First-principles data

As(01-12)/1L MoTe2 contact / r2SCAN+rVV10 / unrelaxed interfacial cleavage energy 0.360 J/m² / interlayer distance 3.49 Å / WF of the contact 4.48 eV / vacuum level shift on adding the 2D layer -0.107 eV
Sn(100)/1L MoSSe (S side down) contact / r2SCAN+rVV10 / unrelaxed interfacial cleavage energy 0.437 J/m² / interlayer distance 3.21 Å / WF of the contact 4.22 eV / vacuum level shift on adding the 2D layer -0.150 eV
Cd(0001)/1L α-In2Se3 (tetrahedral In down) contact / r2SCAN+rVV10 / unrelaxed interfacial cleavage energy 0.360 J/m² / interlayer distance 3.331 Å / WF of the contact 3.904 eV / vacuum level shift on adding the 2D layer 1.519 eV
monolayer h-BN on Pb(110) / r2SCAN+rVV10 / unrelaxed interfacial cleavage energy 0.251 J/m² / interlayer distance 3.507 Å / WF of the contact 3.775 eV / vacuum level shift on adding the 2D layer -0.345 eV
monolayer WS2 on Sb(01-12) / r2SCAN+rVV10 / unrelaxed interfacial cleavage energy 0.340 J/m² / interlayer distance 3.40 Å / WF of the contact 4.149 eV / vacuum level shift on adding the 2D layer 0.156 eV